Computed values

Compound, Space group, Method, Magnetization M [μ_B/atom]
LiCo5, P4/mmm, HSE06, 1.61
CoRb2CsCl5, I4/mcm, r²SCAN+U+rVV10, 0.00